Simulation summary

At the isotropic Eliashberg theory in r²SCAN level, Zr₈N₇ [Fm-3m, #225] shows a superconducting transition temperature from isotropic Eliashberg theory of 8.7 K.
At the isotropic Eliashberg theory in r²SCAN level, Sm₄RhTl [F-43m, #216] shows a superconducting transition temperature from isotropic Eliashberg theory of 0.6 K.
According to isotropic Eliashberg theory in r²SCAN, NbMoN [I4₁md, #109] (spin-orbit: if heavy) has a superconducting transition temperature from isotropic Eliashberg theory of 1.3 K.
At the isotropic Eliashberg theory in r²SCAN level, MgAl₃ [P3m1, #156] (spin-orbit: if heavy) shows a superconducting transition temperature from isotropic Eliashberg theory of 1.7 K.
According to isotropic Eliashberg theory in PBEsol, TiVC₂ [R-3m, #166] has a superconducting transition temperature from isotropic Eliashberg theory of 2.5 K.
According to Eliashberg theory (on r²SCAN's linear response, with PBEsol's spin-orbit correction), Zr₂AsTe₂ [R-3m, #166] (spin-orbit: if heavy) has a superconducting transition temperature from isotropic Eliashberg theory of 0.2 K, a r2SCAN superconducting critical temperature from the anisotropic Eliashberg equations with any spin–orbit coupling (SOC) correction applied of 0.2 K, a λ of 0.39, an ω_log (r2SCAN, with any SOC correction) of 15.0 meV, a linear specific heat coefficient γel (r2SCAN, incl. any SOC correction) of 5.45 mJ/(mol K²) and a clean-limit London penetration depth (r2SCAN, with any spin-orbit correction) of 69 nm.